{"formula": "CdSiN₂", "sg": "P6̄m2", "xc": "r²SCAN", "cell volume [Å³]": 50.91, "number of formula units Z": 1}
{"formula": "Zr₄C₃N", "sg": "R3̄m", "xc": "OFR2", "volume of the unit cell (hexagonal axes, 24 atoms) [Å³]": 305.8}